Calculated properties

According to PET-MAD-S 1.6 (machine-learned potential), Al4C2Sn (R3m, rhombohedral) has a volume of the conventional unit cell (hexagonal axes) of 317.3 Å³ and a number of formula units Z of 3. According to PBEsol, ZrC2 (P6/mmm, hexagonal) has a volume of the unit cell of 28.18 Å³ and a number of formula units Z of 1. According to r²SCAN+rVV10, TlNbOF4 (C2, monoclinic) has a unit-cell volume (14 atoms) of 217.4 Å³ and a volume per atom of 15.53 Å³. According to HSEsol, Ba2S3 (I4_1md, tetragonal) has a unit-cell volume (20 atoms) of 556.2 Å³. At the GFN1-xTB (tight binding) level, In4GaN5 (I-4) shows a unit cell volume of 326.3 Å³ and a number of atoms in the cell of 20. At the PBEsol+D3 level, demicheleite-(I) (bismuth sulfide iodide) shows a unit cell volume of 346.0 Å³ and a number of formula units Z of 4. At the r2SCAN level, Cu3As (tricopper arsenide) (Pm-3m, cubic) shows a volume of the unit cell of 92.95 Å³, a number of formula units Z of 1 and a volume per atom of 23.24 Å³. At the r²SCAN+rVV10 level, KOH·3H2O (Amm2, orthorhombic) shows a unit cell volume (24 atoms) of 215.8 Å³. At the rMS-RPBEl level, PbB2Se4 (I422, tetragonal) shows a cell volume V of 322.3 Å³ and a number of formula units Z of 2. At the r2SCAN level, Mg3SSeTe (Imm2) shows a volume of the conventional unit cell of 327.0 Å³, a number of atoms in the cell of 12 and a volume per atom of 27.25 Å³. At the r²SCAN+rVV10 level, W2TeS3 (P63/mmc) shows a volume of the conventional unit cell of 484.1 Å³ and a number of atoms in the cell of 24. According to r2SCAN, TaFe3 (P4/mmm) has a unit cell volume of 52.24 Å³ and a number of formula units Z of 1. According to Stillinger-Weber (force field), Cd5ZnTeS3Se2 (Cm) has a volume of the unit cell (24 atoms) of 629.4 Å³. According to r2SCAN, B2 zirconium cobalt (Pm-3m, cubic) has a volume of the unit cell of 33.06 Å³, a number of atoms in the cell of 2 and a volume per atom of 16.53 Å³. According to r2SCAN, LaNiCuIn5 (Imm2, orthorhombic) has a unit cell volume of 349.4 Å³ and a number of formula units Z of 2. At the PBEsol level, Cs3K2AgSb2 (R-3m, rhombohedral) shows a volume of the unit cell (hexagonal axes) of 961.2 Å³ and a number of formula units Z of 3.